Calculated properties

Within r²SCAN+rVV10, LiCl (P63mc) is found to have a magnetic moment of 0.00 μB per formula unit.